{"formula": "CuGeO3", "sg": "C2/m", "xc": "r²SCAN+U+rVV10", "⟨V_Bader⟩(Cu) [Å³]": 10.0, "⟨V_Bader⟩(Ge) [Å³]": 7.3, "⟨V_Bader⟩(O) [Å³]": 12.9}